DFT results

Sr2LaCoO5 (P21/m)
functional: r²SCAN+U
formation energy: -2.8 eV per atom

triclinic KAsP2O7 (P-1)
functional: r2SCAN
formation energy: -2.1 eV per atom

monoclinic SrAg2SnO4 (C2/m)
functional: r2SCAN
formation energy: -1.5 eV per atom

tetragonal Rb2SrIn (P4/mmm)
functional: r2SCAN
formation energy: 0.1 eV per atom

orthorhombic SrCaAuAl (Amm2)
functional: r²SCAN+SOC
formation energy: -0.5 eV per atom

SrAg1.5Rh0.5Ge2 (I4/mmm), random mixed crystal
functional: r2SCAN
formation energy: -0.4 eV per atom

tetragonal FrSeH (I4/m)
functional: r²SCAN+rVV10
formation energy: -0.8 eV per atom

trigonal Ag2HfCl6 (P-31m)
functional: PET-OMAD-S+D3(BJ) (machine-learned potential)
formation energy: -1.3 eV per atom

orthorhombic Ba4TeS3 (Cmmm)
functional: r²SCAN+rVV10
formation energy: -2.3 eV per atom

CsRbLiSb (P21/m)
functional: AM05
formation energy: -0.5 eV per atom

tetragonal KNaCdTe2 (I-4m2)
functional: LDA
remark: doubtful: it includes the strain energy of another functional's geometry
formation energy: -0.7 eV per atom

tetragonal La2MgNi3Sn4 (P-4m2)
functional: r2SCAN
formation energy: -0.6 eV per atom